Computed values

formula; symmetry; method; remark; result
WVN2; P-6m2; PBEsol; -; "elastic modulus C13 192.4 GPa; elastic modulus C33 852.2 GPa; elastic modulus C44 203.9 GPa; Poisson's ratio from the Hill-averaged bulk and shear moduli 0.235; vL (polycrystal) 7.719 km/s; polycrystalline transverse sound velocity 4.541 km/s"
GaAlN2; R3m; PBEsol; without LO-TO splitting; highest Γ-point phonon frequency 707 cm⁻¹